With r2SCAN meta-GGA, we obtain for Cu$_{2}$NiSn in P4/nmm a cell volume of 107.9 Å³, a number of formula units Z of 2 and a volume per atom of 13.48 Å³. Calculations on Cs$_{2}$AgFeF$_{6}$ in Fm$\bar{3}$m with HSE06 hybrid DFT yield a cell volume (Z = 4) of 715.2 Å³. With SevenNet-l3i5+D3(BJ) (machine-learned potential), we obtain for SnSSe in Pm a cell volume (Z = 4) of 293.5 Å³. With PET-OMat-S (machine-learned potential), we obtain for Au3Sn6BiSb2 in C2/m a cell volume (Z = 2) of 644.6 Å³. With DFT (PBEsol), we obtain for HfZr$_{2}$TiO$_{8}$ in R3m a cell volume (hexagonal axes) of 372.5 Å³ and a number of atoms in the cell of 36. Calculations on Ca$_{2}$ZnN$_{2}$ in I4/mmm with PET-OMat-S (machine-learned potential) yield a cell volume of 163.6 Å³, a number of formula units Z of 2 and a volume per atom of 16.36 Å³. Calculations on ZrHfN$_{2}$ in P4/mmm with PET-OMAD-S (machine-learned potential) yield a cell volume (4 atoms) of 46.26 Å³ and a volume per atom of 11.57 Å³. Calculations on AcBO$_{3}$ in P2$_{1}$/m with r2SCAN+rVV10 yield a cell volume (10 atoms) of 137.9 Å³. With r2SCAN meta-GGA, we obtain for In$_{4}$GeS$_{3}$ in I4/mmm a cell volume of 354.2 Å³, a number of formula units Z of 2 and a volume per atom of 22.14 Å³. Calculations on MgZrN$_{2}$ in R$\bar{3}$m with DFT (PBEsol) yield a cell volume (hexagonal axes, Z = 3) of 135.7 Å³. Calculations on KTlHgSnTe$_{4}$ in I222 with r2SCAN+rVV10 yield a cell volume of 525.9 Å³ and a number of formula units Z of 2. With vdW-DF-cx, we obtain for filled skutterudite PrRu4P12 a cell volume of 522.6 Å³ and a number of formula units Z of 2. With SevenNet-l3i5 (machine-learned potential), we obtain for TiInP$_{2}$ in P4/mmm a cell volume of 74.38 Å³, a number of formula units Z of 1 and a volume per atom of 18.60 Å³. Calculations on trigonal Te with r2SCAN+D3(BJ) yield a cell volume of 102.4 Å³, a number of atoms in the cell of 3 and a volume per atom of 34.14 Å³. Calculations on Zn$_{2}$Ge$_{2}$PAs$_{3}$ in P1 with CHGNet 0.3.0 (machine-learned potential) yield a cell volume of 367.7 Å³, a number of formula units Z of 2 and a volume per atom of 22.98 Å³. Calculations on Zr$_{6}$WPt in I4/mmm with optPBE-vdW yield a cell volume of 334.8 Å³, a number of atoms in the cell of 16 and a volume per atom of 20.93 Å³. Calculations on CuBe$_{2}$GaTe$_{4}$ in I$\bar{4}$ with r2SCAN meta-GGA yield a cell volume of 397.6 Å³ and a number of atoms in the cell of 16. With PET-MAD-S 1.6+D3(BJ) (machine-learned potential), we obtain for Li$_{2}$O in Fm$\bar{3}$m a cell volume (Z = 4) of 92.81 Å³. With PET-OMat-S (machine-learned potential), we obtain for YCo$_{2}$P$_{2}$ in P4/nmm a cell volume (Z = 2) of 138.6 Å³. Calculations on NaVB$_{2}$O$_{6}$ in Cmc2$_{1}$ with r2SCAN meta-GGA yield a cell volume of 603.6 Å³ and a number of atoms in the cell of 40. With r2SCAN meta-GGA, we obtain for AgIn$_{4}$ in I4/mmm a cell volume of 238.7 Å³, a number of formula units Z of 2 and a volume per atom of 23.87 Å³. With DFT (PBEsol), we obtain for NaCaCoH$_{6}$ in F$\bar{4}$3m a cell volume of 329.9 Å³, a number of formula units Z of 4 and a volume per atom of 9.165 Å³. With DFT (PBEsol), we obtain for Pb2SnS2Se in I4/mmm a cell volume (Z = 2) of 309.8 Å³. With HSE06 hybrid DFT, we obtain for YBiO4 in P4/nbm a cell volume of 155.8 Å³, a number of atoms in the cell of 12 and a volume per atom of 12.98 Å³.